When the interface of Si$_{0.28125}$Ge$_{0.71875}$ with Si$_{0.6875}$Ge$_{0.3125}$ (substrate: Si$_{0.5}$Ge$_{0.5}$(001)) is calculated with HSE06 + spin-orbit coupling, the electron barrier from the first layer into the second is -0.319 eV, the hole barrier from the first layer into the second is 0.341 eV, the theoretical first layer's gap is 0.870 eV and the theoretical second layer's gap is 0.893 eV.
We ran HSE06 + spin-orbit coupling on the interface of In$_{0.625}$Al$_{0.25}$Ga$_{0.125}$As with In$_{0.5625}$Al$_{0.4375}$As (substrate: In$_{0.5625}$Al$_{0.4375}$As(001)) and found that its electron barrier from the first layer into the second is 0.245 eV, its hole barrier from the first layer into the second is 0.122 eV, its theoretical first layer's gap is 0.919 eV and its theoretical second layer's gap is 1.286 eV.
When the interface of In$_{0.5}$Ga$_{0.5}$As$_{0.25}$P$_{0.75}$ with In$_{0.375}$Ga$_{0.625}$P (substrate: GaAs(001)) is calculated with HSE06 + spin-orbit coupling, the electron barrier from the first layer into the second is 0.177 eV, the hole barrier from the first layer into the second is 0.142 eV, the theoretical first layer's gap is 1.63 eV and the theoretical second layer's gap is 1.95 eV.
We ran a dielectric-dependent hybrid + spin-orbit coupling on the interface of β-AlGaO$_3$ with β-In$_{0.25}$Ga$_{1.75}$O$_3$ (substrate: β-Ga$_2$O$_3$(−201)) and found that its electron barrier from the first layer into the second is -0.885 eV, its theoretical first layer's gap is 6.054 eV and its theoretical second layer's gap is 4.871 eV.
When Ca0.5Pb0.5TiO3/KTaO3 on SrTiO3(001) is calculated with a dielectric-dependent hybrid + spin-orbit coupling (remark: this method failed a lab check: barrier for electrons), the electron barrier from the first layer into the second is -0.039 eV.
We ran HSE06 + spin-orbit coupling on In0.5625Al0.4375As/In0.25Ga0.75As0.25Sb0.75 on InP(001) and found that its electron barrier from the first layer into the second is 0.0708 eV, its hole barrier from the first layer into the second is -0.961 eV, its theoretical first layer's gap is 1.29 eV and its theoretical second layer's gap is 0.403 eV.